Computed values

Compound, Space group, Functional, Result
Sc4Ru2PtIn, R-3m, r2SCAN meta-GGA, unscreened plasma frequency 3.58 eV; square root of the mean-square Fermi velocity 5.48 ×10⁵ m/s; λ × ρ0 22.2 ×10⁻¹⁶ Ω m²; minimum plasma energy ħω_p 3.38 eV; maximum plasma energy ħω_p 3.67 eV; product of bulk resistivity and mean free path (ρ0λ) along the optimal axis 21.2 ×10⁻¹⁶ Ω m²
TaW4Ir5, P4/mmm, r2SCAN meta-GGA, elastic stiffness C11 693 GPa; elastic stiffness C12 114 GPa; elastic stiffness C13 223 GPa; elastic stiffness C33 607 GPa; elastic stiffness C44 219 GPa; elastic stiffness C66 96.4 GPa